compound & space group & theory & net moment [μB/formula unit] \\
\hline
Rh-Co-Ni compound Rh₄CoNi₅ & C2/m, No. 12 & r2SCAN & 9.91 \\
Rb2ClF·2H2O & Pmm2 & r2SCAN & 0.00 \\